Computed values

We ran r²SCAN+U on triclinic Zn2Co3O8 (P-1, #2) and found that its antiferromagnetic transition temperature is 13 K, its mean-field critical temperature is 24 K, its θCW is -11 K, its magnon band width is 21 meV, its spin-wave velocity vsw (maximum) is 4.3 km s⁻¹ and its minimum spin-wave velocity is 1.2 km s⁻¹.

We ran r2SCAN on Th3P4-type La3Se4 and found that its spin polarization of the current (negative for minority spin) is 0.00 %, its minimum plasma energy ħω_p over all directions is 2.00 eV, its ħω_p (largest principal component) is 2.00 eV, its ρλ figure of merit is 25.8 10⁻¹⁶ Ω m², its ρλ along the best axis is 25.8 10⁻¹⁶ Ω m² and its ρλ along the worst axis is 25.8 10⁻¹⁶ Ω m².

When rhombohedral Mn2FeNbO6 (R3, #146) is calculated with r²SCAN+U and HSE06 (remark: signs depend on the cell's orientation), the piezoelectric constant d11 is -1.2 pC/N, the piezoelectric constant d14 is 4.3 pC/N, the piezoelectric constant d15 is 27.3 pC/N, the piezoelectric constant d22 is 7.5 pC/N, the piezoelectric constant d31 is -1.0 pC/N and the piezoelectric constant d33 is 13.0 pC/N.

We ran PBE0+SOC on tetragonal MgIn2SnAs4 (I-42m, #121) (remark: without LO-TO splitting) and found that its highest-frequency Γ mode without LO–TO splitting is 290 cm⁻¹.

When orthorhombic SrAg6Sn6 (Immm, #71) is calculated with r2SCAN, the ε′(633 nm) is -13 and the optical dielectric constant (imaginary part, 633 nm) is 26.

We ran r²SCAN+rVV10 on the HfO2 (010) (Pbca)/BiOF (001) (P4/nmm) interface and found that its work of separation (WoS) is 2.01 J m-2, its minimum interfacial distance is 2.05 Å and its dipole-induced potential shift at the interface is 0.91 eV.

When orthorhombic TlBrO4 (Pnma, #62) is calculated with r2SCAN, the effective mass of electrons is 1.30 m_e.

When Y3PtN (Cmcm) is calculated with r2SCAN (remark: metallic, and in good metals electrons carry most of the heat), the K/G is 3.19, the P-wave velocity VP is 4.40 km s⁻¹, the shear sound velocity is 2.07 km s⁻¹, the average speed of sound is 2.33 km s⁻¹, the T_Debye is 252 K and the amorphous limit of the lattice thermal conductivity is 0.63 W/(m·K).